DFT results

Calculations on Tl3CO3F (P63/m) with PBEsol yield a single-crystal elastic constant C33 of 33.11 GPa, a single-crystal elastic constant C44 of 1.52 GPa and a νH of 0.373.
Calculations on Sr2PdGe2 (C2/m) with r2SCAN yield an atomic volume of 25.9 Å³ per atom.